Computed values

| crystal | space group | case | theory | remark | result |
|---|---|---|---|---|---|
| RbCu₂PuBr₆ | R3̄ | - | r²SCAN+rVV10 | - | formation energy relative to the convex hull 101 meV per atom; crystal binding energy relative to isolated atoms 3.41 eV per atom; theoretical density 4.43 g/cm^3; SOC-corrected formation energy -1.223 eV per atom |
| FrF₅ | C2/c | - | r²SCAN | - | formation energy relative to the convex hull 44 meV per atom; theoretical density 4.77 g/cm^3; SOC-corrected formation energy -0.989 eV per atom |
| NpPo | R3̄m | - | r²SCAN+rVV10 | - | product of resistivity and electron mean free path along the least favourable axis 27.6 ×10⁻¹⁶ Ω m² |
| Au₃P₁₁ | Cm | - | HSE | - | calculated lowest direct bandgap 1.49 eV; calculated band gap with SOC 1.06 eV; calculated Eg^dir (with SOC) 1.46 eV |
| Zn2NiO3 | P-3m1 | - | r²SCAN+U | - | B0 199 GPa |
| BaBi₂S₆ | P3̄1m | - | HSE | - | electron band mass 0.26 m_e |
| MnFe₃Co₄ | Im3̄m | - | r²SCAN | - | DOS at the Fermi level 0.17 per eV per atom |
| Fe₃PdAs₄ | Pm | - | r²SCAN | - | per-atom electron population of the occupied As(4p) states 3.6; centroid of the occupied As 4p PDOS (EF = 0) -4.39 eV |
| Sc2Mn2CSi2 | I4/mmm | (100) surface, 3.8 Å film | PBEsol+DMFT | - | maximum long-time d-shell magnetic moment in the paramagnetic phase 3.443 μ_B; maximum instantaneous local moment of a d shell 3.610 μ_B |
| Mg8Pd2Si | C2/m | - | r²SCAN | - | L* 87; CIELAB a* (+ red, − green) -1; CIELAB b* 0.00; metric chroma C*ab 1 |
| alpha-germanium telluride | R3m | Sb substitutional on Ge | r²SCAN+rVV10 with HSE06 band edges | further charges may be stable | (0/+1) donor level above the valence band 0.72 eV; (0/+1) donor level below the conduction band 0.00 eV |
| SnO (001)/TiO₂ (112) (I4₁/amd) heterointerface | - | - | r²SCAN+rVV10 with HSE06 band edges | - | valence band offset (SnO relative to TiO₂) 3.32 eV; conduction band offset (SnO relative to TiO₂) -0.03 eV |
| post-perovskite magnesium metagermanate | Cmcm | at 300 K | r²SCAN | - | κL,a 8.1 W/m-K; LTC along the b-axis 3.0 W/m-K; lattice thermal conductivity along the c axis 5.9 W/m-K |
| AuPClF3 | Pnma | - | r²SCAN+rVV10 | - | shear modulus of elasticity 7.9 GPa; E-modulus 20.1 GPa; Poisson ratio 0.28; theoretical density 4.95 g/cm^3; incompressibility K 15.2 GPa; universal elastic anisotropy (AU) 0.39 |
| HfPd₄Al₃ | R3̄m | -3% biaxial strain in the (0001) plane | PET-OMAD-S (machine-learned potential) | - | total energy per atom referenced to zero strain 15.72 meV per atom; mean in-plane normal stress in the tension-positive convention -5.527 GPa |
| K₃Cu₈Se₆ | C2/m | - | r²SCAN | - | reflectivity for light of wavelength 450 nm 23 %; reflectivity for light of wavelength 550 nm 26 %; reflectivity for light of wavelength 633 nm 24 %; reflectivity for light of wavelength 650 nm 24 % |
| Pb4Gd3BiO14 | R-3m | - | r²SCAN | - | Js 0.26 T |
| Ca₄Sn₃GeN₈ | R3̄m | - | r²SCAN shifted to the HSE06 gap | - | refractive index for 589 nm light polarised normal to the c axis 2.66; index of refraction for c-polarized light (589 nm) 2.55 |
| Ni₇(TeO₃)₆Cl₂ | R3̄ | - | r²SCAN+U | - | shear modulus of elasticity 22.4 GPa; E-modulus 59.1 GPa; Poisson ratio 0.32; theoretical density 5.22 g/cm^3; incompressibility K 53.1 GPa; universal elastic anisotropy (AU) 2.3 |
| BaAu₂GeTe₂S₂ | C2 | - | r²SCAN+rVV10 | - | main component Vzz of the EFG tensor at Ba -6.64 ×10²¹ V/m²; EFG asymmetry parameter η at the Ba site 0.94; magnitude of e²qQ/h at the Ba site 37.9 MHz; highest-frequency Ba NQR line 21.5 MHz; main component Vzz of the EFG tensor at Ge -1.52 ×10²¹ V/m² |
| Ga₂AsP (100) [zincblende (110)]/CaS (100) heterointerface | - | - | r²SCAN+rVV10 with HSE06 band edges | - | valence band offset (Ga₂AsP relative to CaS) 1.10 eV; conduction band offset (Ga₂AsP relative to CaS) -0.54 eV |
| Y₄ScMg | P4/mmm | - | r²SCAN | - | B0 42 GPa |
| Zn2VIO7 | Pc | - | r²SCAN | - | static k value 13.7 |
| Bi₂O₃ (010) covered by Ni (111) | - | - | r²SCAN+rVV10 | the interface didn't stay intact; this method failed a lab check: a work of adhesion's change between two substrates | interfacial cleavage energy 1.13 J/m²; work of adhesion (capped at twice the metal surface energy) 1.13 J/m²; equilibrium wetting angle θeq 123 deg |